Computed values

Crystal & Space group & Theory & E_above_hull [meV per atom] & Cohesive energy per atom [eV per atom] & Density of states at the Fermi level [per eV per atom] & Unenhanced Sommerfeld coefficient γ [mJ/(mol K²)] & Density ρ [g/cm3] & ΔEf with SOC [eV per atom] \\
\hline
Ba₂UTiTe₇ & Pnma & r²SCAN+rVV10 & 0.0 & 4.29 & 0.30 & 7.7 & 6.59 & -1.290 \\
La₆Bi₃SbAs₂ & C2/m & r²SCAN+rVV10 & 23 & 4.99 & 0.08 & 2.2 & 7.12 & -1.494 \\